First-principles data

1. Al12P6As3BiSb2 (space group P1): DFT-PBE cell volume 574.3 Å³, number of atoms in the cell 24, volume per atom 23.93 Å³
2. tetragonal platinum thorium oxide PtThO (space group P4/nmm): DFT-HSE06 cell volume 108.4 Å³, number of atoms in the cell 6